Calculations on silicon on the zirconium site (Si(Zr)) in tetragonal Zr₃SiO₈ (space group I4̄2m, tetragonal) (Wyckoff position 4d (0, 0.5, 0.25), growth conditions most favorable for the defect) with r²SCAN with HSE06 band edges yield a midgap formation energy of 1.44 eV.
Calculations on lithium replacing zinc (Li(Zn)) in cubic cadmium zinc sulfide (Cd₃ZnS₄) (space group P4̄3m, cubic) (in the growth regime where the defect forms most readily) with r²SCAN with HSE06 band edges yield a midgap formation energy of 0.32 eV.